## Ru4FeGa5 (P4/mmm, No. 123)
r2SCAN meta-GGA results
remark: another spin order may be lower
total spin moment per formula unit: 2.62 μB

## Ba3Mn2PtO9 (R-3m)
r2SCAN+U results
total spin moment per formula unit: 0.00 μB

## Ba2CuTaO6 (Fm-3m, No. 225)
DFT (PBE) results
total spin moment per formula unit: 0.00 μB

## MnZnOS (P3m1)
DFT (PBE) results
remark: another spin order may be lower
total spin moment per formula unit: 5.0 μB

## Ba3Y2Cu2PtO10 (C2/m, No. 12)
r2SCAN+U results
total spin moment per formula unit: 0.00 μB

## BaZnO2 (P63/mmc)
r2SCAN meta-GGA results
total spin moment per formula unit: 0.00 μB

## La2FeNiO6 (R-3, No. 148)
SCAN results
remark: doubtful: the run may have ended in a false, metastable or unconverged electronic or spin state
total spin moment per formula unit: 4.0 μB

## CsGaH4 (Imm2, No. 44)
r2SCAN meta-GGA results
total spin moment per formula unit: 0.00 μB